r²SCAN+rVV10 run on Ag₂CaSiTe₄ in I222, No. 23 finished: mean Bader atomic volume of silver = 23.4 Å³, mean Bader atomic volume of calcium = 16.4 Å³, mean Bader atomic volume of silicon = 15.4 Å³, mean Bader atomic volume of tellurium = 39.0 Å³
r²SCAN run on Hf₂InPd₉ in P4/mmm, No. 123 finished: CIELAB lightness L* = 82, redness (a*) = 0.00, colour coordinate b* = -3, CIELAB chroma C* = 3
r²SCAN+rVV10 shifted to the HSE06 gap run on Br₈Cs₃LiMg₂ in P3̄m1, No. 164 finished: long-wavelength limit of the optical refractive index n_∞ = 1.70, ε_inf = 2.88, real part of the complex refractive index at 589 nm = 1.72, static electronic birefringence = 0.018, optical anisotropy Δn (589 nm) = 0.019, Abbe value = 38
r²SCAN run on N₈Zr₇ in P1̄, No. 2 finished: net magnetization = 0.00 μ_B/atom